Formula & Space group & Theory & Effective valence band density of states (300 K) [per cm³] & Energy separation to the next valence band of the same spin [eV] & Splitting between the highest spin-up and highest spin-down valence states [eV] \\
\hline
Na3LiMn2O6 & C2/m & r2SCAN+U & 5.8e+20 & 0.01 & 0.34 \\
C$_{30}$H$_{16}$Cl$_2$CuN$_4$O$_4$ & P-1 & r2SCAN+rVV10 & 4.1e+20 & 0.26 & 0.30 \\
Rb3Pa2PuO9 & P-3m1 & r2SCAN & 1.1e+21 & 0.00 & 0.61 \\
(NH$_4$)$_2$Mn(H$_2$P$_2$O$_7$)$_2$·2H$_2$O & P-1 & r2SCAN+U+rVV10 & 9.9e+20 & 0.19 & 1.91 \\
BaGdSi4N7 & P63mc & r2SCAN & 1.5e+20 & 0.32 & 0.08 \\
vanadyl selenite & P2$_1$/c & r2SCAN+U & 3.6e+20 & 0.00 & 1.05 \\
thallium lead uranium bromide Tl$_2$PbUBr$_8$ & P-1 & r2SCAN+U & 1.8e+20 & 0.01 & 0.05 \\